Formula, Symmetry, Case, Theory, Remark, Result
YFe4Al8, I4/mmm, -, r2SCAN with spin–orbit coupling, -, net spin magnetization 0.43 T
Li2YCu2Te4, #164, -, optB86b-vdW, -, net spin moment 0.00 μB/atom
Zr6MoIn, R-3, -, DFT (r2SCAN), -, average Bader volume of Zr 19.7 Å^3; average Bader volume of Mo 28.4 Å^3; average Bader volume of In 29.0 Å^3
WFePt6, C2/m, -, DFT (r2SCAN), -, magnetization 0.41 T; spin polarization ratio at the Fermi level 2 %
MnCr2O4 (manganese chromite), #227, -, r2SCAN with spin–orbit coupling, -, orbital moment μL of Cr for spins parallel to the a axis -0.025 μ_B
CoAgSn2, #164, -, vdW-DF, without LO-TO splitting, highest Γ-point phonon frequency 181 cm^-1
Sc3Ag2Ga3, #63, -, DFT (r2SCAN), -, principal component of the electric field gradient at the silver site 7.70 ×10²¹ V/m²; asymmetry parameter η of the Ag EFG tensor 0.37
Tl4NpO5, #87, -, r2SCAN+U, -, electron occupation of the 5f subshell per neptunium atom 3.6; mean energy of the filled neptunium 5f states measured from the valence band edge -1.92 eV; electron occupation of the 2p subshell per oxygen atom 4.6; mean energy of the filled oxygen 2p states measured from the valence band edge -2.64 eV
F-43m BN(110) on Pm-3m LaAlO3(110), -, -, r2SCAN+rVV10, -, work of separation W_sep 1.90 J m⁻²; shortest nearest-neighbour distance across the interface 1.49 Å; interface dipole 2.39 eV
NbCoRuSi2, I-4m2, -, DFT (r2SCAN), -, lowest optical phonon frequency at Γ (imaginary shown as negative) 95.75 cm^-1
Cu6TaVS8, #115, valence-band holes, HSE06 with spin–orbit coupling, -, 600 K Seebeck coefficient when doped to 1e+18 carriers per cubic centimeter 687 μV K⁻¹; 600 K Seebeck coefficient when doped to 1e+19 carriers per cubic centimeter 490 μV K⁻¹; 600 K Seebeck coefficient when doped to 1e+20 carriers per cubic centimeter 295 μV K⁻¹; 600 K Seebeck coefficient when doped to 1e+21 carriers per cubic centimeter 121 μV K⁻¹
R-3m Sb(0001) on I4/mmm Ba4As2O(001), -, -, r2SCAN+rVV10 with HSE06 band edges, this method failed a lab check: a barrier's change between two metals on one substrate, Schottky barrier height for electrons 0.55 eV; Schottky barrier height for holes 0.58 eV